{"compound": "Ba3ScBi3", "space_group": "P2_1/c, No. 14", "method": "r²SCAN+rVV10", "electron effective mass at 26° from [101] [mₑ]": 1.7, "conduction-band effective mass along b [mₑ]": 1.8, "electron effective mass at 6° from [10−1] [mₑ]": 2.5}
{"compound": "K3Mg2PdF9", "space_group": "P-3m1, No. 164", "method": "r²SCAN", "me* (∥ ab) [mₑ]": 8.3}
{"compound": "Y3Fe4CmO12", "space_group": "Pm, No. 6", "method": "r²SCAN+U", "electron effective mass along [001] [mₑ]": 2.8, "electron mass parallel to the a-axis [mₑ]": 8.3, "conduction-band effective mass along b [mₑ]": 11}
{"compound": "Rb2SmPuTe4", "space_group": "P2/m, No. 10", "method": "r²SCAN+rVV10", "conduction-band effective mass along b [mₑ]": 5.6, "effective electron mass at 2° to the a direction [mₑ]": 14}
{"compound": "Tl3TmSb2Se6", "space_group": "C2/m, No. 12", "method": "r²SCAN+rVV10", "electron effective mass at 7° from [10−1] [mₑ]": 0.14, "conduction-band effective mass along b [mₑ]": 0.34, "electron effective mass at 14° from [101] [mₑ]": 0.39}
{"compound": "TlMnBr6", "space_group": "C2/m, No. 12", "method": "r²SCAN+U+rVV10", "electron effective mass at 8° from [101] [mₑ]": 1.6, "conduction-band effective mass along b [mₑ]": 4.0, "electron effective mass at 7° from [10−1] [mₑ]": 14}
{"compound": "K4BaF6", "space_group": "R-3c, No. 167", "method": "r²SCAN", "me* (∥ ab) [mₑ]": 0.57, "electron effective mass along [001] [mₑ]": 0.62}
{"compound": "ordered LaI0.5Cl2.5", "space_group": "Pm, No. 6", "method": "r²SCAN+rVV10", "effective mass of electrons in the [101] direction [mₑ]": 25, "electron effective mass at 2° from [10−1] [mₑ]": 39}
{"compound": "Ca2SiO3(OH)2", "space_group": "Pbca", "method": "r²SCAN", "electron mass parallel to the a-axis [mₑ]": 0.47, "electron effective mass along [001] [mₑ]": 0.49, "conduction-band effective mass along b [mₑ]": 0.51}
{"compound": "Cr2SeSBr2", "space_group": "Pmm2, No. 25", "method": "r²SCAN+rVV10", "conduction-band effective mass along b [mₑ]": 0.20, "electron mass parallel to the a-axis [mₑ]": 7.9, "electron effective mass along [001] [mₑ]": 24}
{"compound": "Fr2MnCl5", "space_group": "I4mm, No. 107", "method": "r²SCAN+U+rVV10", "me* (∥ ab) [mₑ]": 2.6}
{"compound": "SrScO(AsO4)", "space_group": "C2/c, No. 15", "method": "r²SCAN", "effective mass of electrons at an angle of 15° to the normal of the (100) plane [mₑ]": 0.48, "conduction-band effective mass along b [mₑ]": 0.49, "electron mass 15° off the c-axis [mₑ]": 0.64}
{"compound": "double perovskite Gd2ZnTiO6", "method": "r²SCAN", "conduction-band effective mass along b [mₑ]": 1.5, "electron mass 4° off the c-axis [mₑ]": 3.5, "effective mass of electrons at an angle of 4° to the normal of the (100) plane [mₑ]": 11}
{"compound": "SnSb2O6", "space_group": "P-31m", "method": "r²SCAN", "me* (∥ ab) [mₑ]": 0.40, "electron effective mass along [001] [mₑ]": 0.38}
{"compound": "NiV(BO3)2", "space_group": "P-1", "method": "r²SCAN+U", "electron effective mass at 11° from the normal to the ac plane [mₑ]": 11, "electron mass 10° off the c-axis [mₑ]": 16, "effective electron mass at 21° to the a direction [mₑ]": 26}
{"compound": "YAcCr2O8", "space_group": "F222, No. 22", "method": "r²SCAN+U", "electron mass parallel to the a-axis [mₑ]": 1.9, "electron effective mass along [001] [mₑ]": 19, "conduction-band effective mass along b [mₑ]": 23}
{"compound": "TlHF2", "space_group": "I4/mcm", "method": "r²SCAN", "me* (∥ ab) [mₑ]": 0.42, "electron effective mass along [001] [mₑ]": 0.66}
{"compound": "PrP3O9·3H2O", "space_group": "P-6, No. 174", "method": "r²SCAN", "me* (∥ ab) [mₑ]": 0.53, "electron effective mass along [001] [mₑ]": 0.56}
{"compound": "AgBiSCl2", "space_group": "Cmcm, No. 63", "method": "r²SCAN", "electron mass parallel to the a-axis [mₑ]": 0.20, "electron effective mass along [001] [mₑ]": 0.41, "conduction-band effective mass along b [mₑ]": 3.5}
{"compound": "LaAg5F8", "space_group": "I-4m2", "method": "r²SCAN", "me* (∥ ab) [mₑ]": 0.63, "electron effective mass along [001] [mₑ]": 0.47}
{"compound": "tetragonal TlSe", "method": "r²SCAN+rVV10", "me* (∥ ab) [mₑ]": 0.27, "electron effective mass along [001] [mₑ]": 0.18, "experiment": "electron mass 0.3 m_e (tetragonal, density-of-states)"}
{"compound": "C9H13CuIN9S3", "space_group": "P-1, No. 2", "method": "r²SCAN+rVV10", "effective electron mass at 5° to the a direction [mₑ]": 7.0, "effective mass of electrons at an angle of 14° to the crystallographic b axis [mₑ]": 19}
{"compound": "SrCaSn", "space_group": "P2_1/m, No. 11", "method": "r²SCAN", "conduction-band effective mass along b [mₑ]": 0.11, "electron mass parallel to the a-axis [mₑ]": 0.70, "electron effective mass along [001] [mₑ]": 1.0}
{"compound": "Sn2OClF", "space_group": "Cmme, No. 67", "method": "r²SCAN", "conduction-band effective mass along b [mₑ]": 0.32, "electron mass parallel to the a-axis [mₑ]": 0.38, "electron effective mass along [001] [mₑ]": 0.41}